Computed values

P1 Ta3 [P4_2/n]
functional: r2SCAN
states at the Fermi level: 0.50 per eV per atom

Al5 S8 Zn1 [F-43m]
functional: r2SCAN
states at the Fermi level: 0.17 per eV per atom

Ag3 Ga2 Zn1 [Pmmn]
functional: r2SCAN
states at the Fermi level: 0.27 per eV per atom

Co2 In3 Y2 [C2/m]
functional: r2SCAN
states at the Fermi level: 0.52 per eV per atom